DFT results

Formula, Space group, Theory, Result
Ga(CO3)F, #14, r2SCAN+rVV10, unit-cell volume (24 atoms) 240.0 Å³
Sr, #225, DFT-PBE, unit-cell volume 226.8 Å³; number of atoms in the cell 4
La2Pt3AuSn2Si2, #5, DFT-PBEsol, unit-cell volume 418.5 Å³; number of atoms in the cell 20
NaLi3H4, #47, DFT (LDA), unit-cell volume (8 atoms) 72.19 Å³
Ag2HgGeSe3Te, #8, r2SCAN+SOC, unit-cell volume (Z = 2) 444.3 Å³
MoCr2Ni9, #123, DFT-r2SCAN, unit-cell volume (12 atoms) 135.2 Å³
Y2Bi4O8Te, #139, r2SCAN+rVV10, unit-cell volume 570.9 Å³; number of formula units Z 2
Ta3AlC2 MAX phase, -, SevenNet-0 (machine-learned potential), unit-cell volume 160.9 Å³; number of atoms in the cell 12; volume per atom 13.41 Å³
MnFe5CoGe, #8, SevenNet-0 (machine-learned potential), unit-cell volume (Z = 2) 184.9 Å³; volume per atom 11.56 Å³
UNiSi, #62, DFT-r2SCAN, unit-cell volume (Z = 4) 201.5 Å³
TaNiCo4, #216, DFT-PBEsol, unit-cell volume 274.3 Å³; number of atoms in the cell 24; volume per atom 11.43 Å³
Hg2B, P-3m1, DFT-PBEsol, unit-cell volume (6 atoms) 105.7 Å³
RbNa2Bi, #59, MACE-MPA-0 (machine-learned potential), unit-cell volume (Z = 2) 306.8 Å³
Mo2Se3Te, #156, PBE+D3(BJ), unit-cell volume (6 atoms) 124.6 Å³
Zn4Sn2SiGeN8, #1, DFT-PBE, unit-cell volume 199.6 Å³; number of formula units Z 1; volume per atom 12.48 Å³
Ca3Ag8, #229, DFT-r2SCAN, unit-cell volume 975.0 Å³; number of atoms in the cell 44; volume per atom 22.16 Å³